First-principles data

- BaAg3Ge (I4mm): DFT (r2SCAN) states at the Fermi level 0.38 per eV per atom
- La3SnAs (Pnma): r2SCAN+rVV10 volume 32.0 Å³ per atom
- Ag3CuNi2Sn2 (Amm2): DFT (PBEsol) lowest optical phonon at the zone centre (negative if imaginary) 66.36 cm⁻¹
- K2GaNpCl6 (R3): r2SCAN+rVV10 energy above hull 129 meV/atom, cohesive energy 3.80 eV/atom, density 3.12 g/cm³, formation energy with spin-orbit coupling -2.010 eV/atom